Calculated properties

At the r²SCAN+rVV10 level, KCa3GaAl2Ge3O14 (P1) shows a total magnetic moment per atom of 0.00 μB/atom.
At the r²SCAN with HSE06 band edges level, a Sn antisite on the N site (SnN) in MgSnN2 (magnesium tin nitride) (I-42d) shows a N_unpaired (q = +3) of 0.00 and a N_unpaired (q = 0) of 1.
At the r²SCAN+rVV10 with HSE06 band edges level, the tetragonal Nb5Si3(110)/monoclinic Zn3Mo2O9(001) interface (remark: this method failed a lab check: a barrier's change between two metals on one substrate) shows a Schottky barrier height for electrons of 1.29 eV and a Schottky barrier height for holes of 3.12 eV.
According to HSE06, TiSn2O6 (P42/mnm) has a maximum directional lattice thermal conductivity κ_lat at room temperature (BTE with HSE06 force constants) of 20.95 W m⁻¹ K⁻¹.
At the OFR2 level, Pd5Al (Pmmn) shows a cell volume per atom of 14.4 Å³ per atom.
According to r²SCAN, the (101) surface of Mg2Ir2Ge (Immm) (ending in half a plane of Ge over Mg) has a surface energy of 1.45 J/m2.
According to r²SCAN shifted to the HSE06 gap, the Cs-Rb-Mg-Pb compound CsRbMgPb (P21/m) has a computed blueshift of the absorption onset from the bandgap of 0.38 eV, a direct absorption onset at α = 10 μm⁻¹ of 1.37 eV, a direct contribution to the absorption coefficient at 589 nm of 69 per μm and a maximum theoretical PV efficiency for a 0.5-micrometer-thick absorber (direct absorption only) of 4.1 %.
According to LDA, B2NP (P-4m2) (at p = 4 GPa) has a cell volume per atom of 8.3 Å³ per atom.
According to r²SCAN and r²SCAN+rVV10, BiTeCl (P63mc) (remark: signs depend on the cell's orientation) has an ionic Pockels coefficient r51 of -5.78 pm/V, an ionic Pockels coefficient r33 of 6.76 pm/V and an ionic Pockels coefficient r13 of 0.45 pm/V.
According to r²SCAN, CaAgInF6 (P42nm) has an average net Bader charge per Ag atom of 0.80 e, an average net Bader charge per Ca atom of 1.70 e, an average net Bader charge per In atom of 2.20 e and an average net Bader charge per F atom of -0.78 e.
According to r²SCAN with HSE06 band edges, a Nb-site vacancy (VNb) in half-Heusler NbRuSb (F-43m) (optimal growth conditions for forming the defect) has a formation energy (EF = Eg/2) of 2.10 eV.
According to r²SCAN, the Mg-Pd compound Mg8Pd (I4/mmm) has an ε″ (interband, 0.5 eV) of 75, an ε″ (interband, 0.75 eV) of 39, an ε″ (interband, 1 eV) of 57, an ε″ (interband, 1.25 eV) of 63, an ε″ (interband, 1.5 eV) of 48 and an ε″ (interband, 2 eV) of 17.